Calculated properties

r²SCAN+rVV10 with HSE06 band edges predicts that a missing S atom (VS) in ordered HgSe0.25S0.75 (Pmn21) (crystallographic site 4b, atomic coordinates (0.25, 0.33, 0.11)) (remark: further charges may be stable) has a (2+/1+) defect level above the top of the valence band of 0.30 eV, a (2+/1+) defect level below the bottom of the conduction band of 0.01 eV, a (1+/0) defect level above the top of the valence band of 0.30 eV and a donor ionization energy (1+/0) of 0.00 eV.